formula & space group & functional & magnetic moment per formula unit [μB] \\
\hline
Fe$_7$ZnSi$_4$O$_{16}$ & P2$_1$/c & r2SCAN+U & 0.00 \\
LiYSe$_2$O$_8$ & I$\bar{4}$ & PBE0 & 0.00 \\